Computed values

| compound | symmetry | method | result | experiment |
|---|---|---|---|---|
| rock-salt ZrC | Fm-3m | PET-OMAD-S (machine-learned potential) | G_VRH 141.1 GPa; aggregate Young's modulus Y (VRH) 351.3 GPa; elastic stiffness coefficient c11 493.0 GPa; elastic stiffness coefficient c12 97.92 GPa; elastic stiffness coefficient c44 112.3 GPa; ν_VRH 0.245 | shear modulus 162 GPa (298 K), Young's modulus 390 GPa (293 K), C11 472 GPa (cubic, single crystal, 298 K), C12 98.7 GPa (single crystal, 298 K, carbon-deficient, ZrC0.89 to ZrC0.94), C44 159.3 GPa (rock salt, single crystal), Poisson's ratio 0.2 (face-centred cubic) |
| WTaSi | P3m1 | vdW-DF-cx | volume per atom 16.5 A^3/atom | - |